DFT results

compound & space group & theory & remark & result \\
\hline
BaCo2Ga5 & #71 & MACE-MPA-0 (machine-learned potential) & - & unit cell volume 302.2 Å³; number of atoms in the cell 16; volume per atom 18.89 Å³ \\
Eu2GeP2 & #72 & PBE+U & - & unit cell volume (Z = 4) 514.4 Å³ \\
MgP2O6 & #162 & PET-OMAD-S (machine-learned potential) & - & unit cell volume 78.61 Å³; number of atoms in the cell 9; volume per atom 8.735 Å³ \\
Tl2PbO4 & #227 & DFT-r2SCAN & - & unit cell volume 931.3 Å³; number of atoms in the cell 56 \\
C4H6N4O3Se2 & #2 & SevenNet-l3i5+D3(BJ) (machine-learned potential) & - & unit cell volume (38 atoms) 445.8 Å³ \\
Hg6S3SeTe2 & P3m1 & PET-OMAD-S (machine-learned potential) & - & unit cell volume 345.8 Å³; number of atoms in the cell 12; volume per atom 28.82 Å³ \\
TiZrS2Se2 & #164 & PBE+D3(BJ) & - & unit cell volume 125.6 Å³; number of formula units Z 1 \\
ilmenite-type CuVO3 & #148 & DFT-r2SCAN & - & unit cell volume (hexagonal axes, 30 atoms) 295.8 Å³; volume per atom 9.860 Å³ \\
Ti5Ni2PdSi8 & Pm & DFT-PBE & - & unit cell volume (Z = 1) 229.1 Å³ \\
colquiriite-type LiCaCrF6 & - & DFT-HSE06 & - & unit cell volume (Z = 2) 222.5 Å³; volume per atom 12.36 Å³ \\
Ba2TiZrO6 & #123 & DFT-PBE & - & unit cell volume (10 atoms) 142.0 Å³; volume per atom 14.20 Å³ \\
CdH2F4 & Fddd & DFT-r2SCAN & - & unit cell volume (Z = 8) 574.1 Å³ \\
o-Ni4B3 & - & DFT-r2SCAN & - & unit cell volume 229.9 Å³; number of atoms in the cell 28; volume per atom 8.210 Å³ \\
Ti4MoNi3 & #51 & DFT-r2SCAN & - & unit cell volume (Z = 2) 223.5 Å³ \\
SiGeO4 & Cmmm & SevenNet-l3i5 (machine-learned potential) & - & unit cell volume 105.4 Å³; number of atoms in the cell 12 \\
SnPtSSe3 & P3m1 & PBE+D3(BJ) & doubtful: it relaxed to a cell whose proportions differ from the given one's by over 8% & unit cell volume (Z = 1) 131.4 Å³ \\
CdPt4S5 & I-4m2 & r2SCAN+rVV10 & - & unit cell volume 390.8 Å³; number of formula units Z 2 \\
FeB-type HfSi & #62 & DFT-PBEsol & - & unit cell volume (Z = 4) 133.5 Å³; volume per atom 16.68 Å³ \\
BaPbHf2S6 & #123 & DFT-PBEsol & - & unit cell volume 238.4 Å³; number of atoms in the cell 10 \\
C6H7IO3 & P1 & r2SCAN+D3(BJ) & - & unit cell volume (17 atoms) 183.5 Å³ \\
tetragonal CsPb2Br5 & - & DFT-r2SCAN & - & unit cell volume (32 atoms) 1130 Å³; volume per atom 35.30 Å³ \\
Sr2PtSeO6 & #12 & DFT-PBEsol & - & unit cell volume (Z = 2) 296.7 Å³; volume per atom 14.83 Å³ \\
Sr3Cr2S8 & #166 & DFT-r2SCAN & - & unit cell volume (hexagonal axes, 39 atoms) 928.4 Å³ \\
Hf3NbC4 & #65 & DFT-r2SCAN & - & unit cell volume (16 atoms) 194.1 Å³; volume per atom 12.13 Å³ \\
TaNbAl4 & #216 & WC & - & unit cell volume 374.2 Å³; number of formula units Z 4 \\
Ag3In3Te5Se & #8 & DFT-PBEsol & - & unit cell volume (Z = 2) 608.2 Å³ \\
MgMn2Rh2P4 & #11 & DFT-r2SCAN & - & unit cell volume 532.4 Å³; number of formula units Z 4; volume per atom 14.79 Å³ \\
Mg3Cd5S8 & R3m & DFT-r2SCAN & - & unit cell volume (hexagonal axes) 1169 Å³; number of formula units Z 3 \\
Mg4Cu4AsP3 & I4mm & DFT-HSE06 & - & unit cell volume 372.2 Å³; number of formula units Z 2 \\
Sr2TiHfO6 & #123 & TPSS & - & unit cell volume (10 atoms) 130.8 Å³ \\
GaAlNSb & #26 & MACE-MPA-0 (machine-learned potential) & doubtful: it relaxed to a cell whose proportions differ from the given one's by over 8% & unit cell volume (Z = 2) 149.1 Å³; volume per atom 18.64 Å³ \\
Cu2HgGeTe4 & C2 & DFT-PBEsol & - & unit cell volume (Z = 2) 449.8 Å³ \\